Simulation summary

We ran HSE06 on Ba₂PdTiO₆ (Fm3̄m) and found that its cell volume (Z = 4) is 504.0 Å³ and its volume per atom is 12.60 Å³.